| compound | symmetry | theory | conventional cell volume (Z = 1) [Å³] |
|---|---|---|---|
| CoNi₃PbGe | P3m1 | DFT-PBEsol | 78.95 |